Simulation summary

| formula | theory | result |
|---|---|---|
| Pm-3m FeCo(110) on Pnma NiSi(001) | r²SCAN+rVV10 | work of separation 3.72 J m-2; shortest interfacial contact distance 2.28 Å; contact potential difference (CPD) 0.41 eV |
| I-42d AgAlTe2(110) on F-43m GaSb(110) | r²SCAN+rVV10 | work of separation 1.00 J m-2; shortest interfacial contact distance 2.65 Å; interfacial dipole step Δ_dip 0.05 eV |
| F-43m GaAs(110) on Fm-3m Li2S(110) | r²SCAN+rVV10 | work of separation 1.12 J m-2; shortest interfacial contact distance 2.46 Å; interface dipole (ID) 1.35 eV |
| R-3m Ge4As2Te7(0001) on Fm-3m Rb2TeCl6(111) | r²SCAN+rVV10 | work of separation 0.227 J m-2; shortest interfacial contact distance 3.71 Å; interface dipole (ID) 0.186 eV |